Computed values

zinc blende aluminum arsenide by r2SCAN+rVV10 => cell volume V (Z = 4) 181.8 Å³
SnGeO4 [Cmmm, No. 65] by r2SCAN => cell volume V 128.6 Å³, number of formula units Z 2, volume per atom 10.72 Å³